{"compound": "cubic VRe", "space_group": "Pm-3m", "method": "PBEsol+DMFT", "Sommerfeld constant [mJ/(mol K²)]": 2.826}
{"compound": "cubic YMgCuZn", "space_group": "F-43m", "method": "r2SCAN", "energy above hull (E_hull) [meV atom⁻¹]": 22, "E_coh per atom [eV/atom]": 3.07, "electronic DOS g(EF) [per eV per atom]": 0.44, "bare electronic specific heat coefficient γ [mJ/(mol K²)]": 4.16, "density ρ [g/cm³]": 5.35}
{"compound": "monoclinic RbNpMoO6", "space_group": "C2/m", "method": "r2SCAN", "energy above hull (E_hull) [meV atom⁻¹]": 100, "E_coh per atom [eV/atom]": 5.65, "electronic DOS g(EF) [per eV per atom]": 0.13, "bare electronic specific heat coefficient γ [mJ/(mol K²)]": 2.70, "density ρ [g/cm³]": 5.60, "ΔEf with SOC [eV/atom]": -2.585}
{"compound": "monoclinic Y2ZnSi", "space_group": "P2_1/m", "method": "r2SCAN", "energy above hull (E_hull) [meV atom⁻¹]": 16, "E_coh per atom [eV/atom]": 4.25, "electronic DOS g(EF) [per eV per atom]": 0.62, "bare electronic specific heat coefficient γ [mJ/(mol K²)]": 5.84, "density ρ [g/cm³]": 4.92}